Calculated properties

r2SCAN meta-GGA predicts that LaSb₅O₁₂ [R-3m, no. 166] has a unit cell volume (hexagonal axes) of 765.2 Å³, a number of formula units Z of 3 and a volume per atom of 14.17 Å³.

PBE+U predicts that YS₂VO₈ [Aem2, no. 39] has a unit cell volume of 630.2 Å³, a number of atoms in the cell of 48 and a volume per atom of 13.13 Å³.

MACE-MPA-0 (machine-learned potential) gives Zn₂Pt₂LaBa [P-3m1, no. 164] a unit cell volume (Z = 1) of 150.4 Å³.

GGA-PBE gives Fe₂SeTe [P-6m2, no. 187] a unit cell volume (4 atoms) of 70.04 Å³.